Simulation summary

Q: What does r2SCAN give for TiSc2Na2S6 (C2/m)?
A: The energy above hull is 18 meV/atom, the cohesive energy is 4.82 eV/atom and the density is 2.70 g/cm³.

Task: estimate the r2SCAN+U result for MnRhAsO6 (P-31c).
Answer: mean Bader charge (Mn) 1.82 e, mean Bader charge (Rh) 1.70 e, mean Bader charge (As) 2.84 e and mean Bader charge (O) -1.06 e

Q: What does r2SCAN+U give for Mn2ZnMgO6 (R3)?
A: The isochoric specific heat at 298 K is 0.607 J/(g K).

Task: estimate the phonons alone in r2SCAN, at 300 K result for InZn (Cmcm) (spin-orbit: if heavy).
Answer: phonon-limited resistivity at 300 K in r2SCAN, with any correction for spin-orbit coupling 10.31 μΩ cm and mean free path of electrons at 300 K in r2SCAN, with any correction for spin-orbit coupling 9.5 nm

Task: estimate the r2SCAN+SOC result for Bi2Te3-type indium sesquitelluride (remark: The undoped crystal's own electrons and holes change the coefficient by 10 μV/K or more up to 10²¹ per cm³ at 300 K, up to 10²¹ at 600 K and up to 10²¹ at 900 K, and the second set's often at heavier doping and lower temperature too. Those values hang on the overlap, and on giving electrons and holes the same relaxation time. r2SCAN can close a real gap. HSE06 gives these bands no gap).
Answer: undoped conductivity over relaxation time (a, 300 K) 89 ×10¹⁸ per Ω m s, undoped conductivity over relaxation time (a, 600 K) 92 ×10¹⁸ per Ω m s, undoped conductivity over relaxation time (a, 900 K) 97 ×10¹⁸ per Ω m s, undoped conductivity over relaxation time (c, 300 K) 170 ×10¹⁸ per Ω m s, undoped conductivity over relaxation time (c, 600 K) 170 ×10¹⁸ per Ω m s and undoped conductivity over relaxation time (c, 900 K) 160 ×10¹⁸ per Ω m s

Task: estimate the r2SCAN result for Zr2Ni2Zn3 (C2/m).
Answer: absorption of a small sphere in water (400 to 700 nm) 15 μm²/μm³ and absorption of a small sphere in water (700 to 1350 nm) 5.2 μm²/μm³

Q: What does r2SCAN give for Pt3Pd9Sr (C2/m)?
A: The resistivity times mean free path along worst axis is 16.4 ×10⁻¹⁶ Ω m².

Task: estimate the r2SCAN+U result for SnPuKCl6 (P42nm).
Answer: formation energy -1.94 eV/atom

Q: What does MS-PBEl give for a (100) film of Ta4Rh5 (about 8 Å thick ({110} on the underlying cubic axes), with Ru for the outermost Rh)?
A: The density of states within about 0.2 eV of the Fermi level is 0.793 states/eV per atom.

Q: What does HSE06+SOC give for valence-band holes in dibarium germanate (P21/c)?
A: The Seebeck coefficient at 900 K (doping 1e+18 per cm³) is 824 μV/K, the Seebeck coefficient at 900 K (doping 1e+19 per cm³) is 626 μV/K, the Seebeck coefficient at 900 K (doping 1e+20 per cm³) is 428 μV/K and the Seebeck coefficient at 900 K (doping 1e+21 per cm³) is 235 μV/K.

Task: estimate the LAK result for AlGaB2N4 (Cm) (biaxially strained by -0.8% in the (100) plane).
Answer: calculated band gap 4.85 eV

Task: estimate the r2SCAN+rVV10 result for Pb3BaI8 (R-3m).
Answer: energy above hull 42 meV/atom, cohesive energy 2.96 eV/atom, density 5.52 g/cm³ and formation energy with spin-orbit coupling -0.960 eV/atom

Task: estimate the r2SCAN result for NbZrHf2N4 (P2/m).
Answer: elastic constant (C44) 204 GPa, elastic constant (C55) 203 GPa, elastic constant (C66) 163 GPa, elastic constant (C15) -57.3 GPa, elastic constant (C25) 59.1 GPa and elastic constant (C35) 3.0 GPa

Q: What does HSE06 give for an ordered CrSe0.5S1.5(0001) slab (P3m1) (S termination above Cr and Se, from the bulk band edges)?
A: The surface ionization energy is 7.04 eV.

Task: estimate the r2SCAN+rVV10 result for ordered InI0.2Cl0.8 (C2/m).
Answer: hole mass (at 8° from a) 0.23 m_e, hole mass (along b) 0.24 m_e and hole mass (at 8° from the normal to the ab plane) 4.2 m_e

Q: What does r2SCAN give for Cd3HgS4 (R-3m) (remark: doubtful: the gap is so narrow that the bands may be crossed or inverted)?
A: The calculated band gap is 0.04 eV.